First-principles data

compound; symmetry; case; method; cubic forces at classical thermal displacements percent of harmonic; four phonon percent of heat carrying phonons scattering; tunnelling percent of conductivity
Mg₂Al₃TiS₈ (magnesium aluminum titanium sulfide); R-3m; 600 K; r2SCAN; 25; 8; 16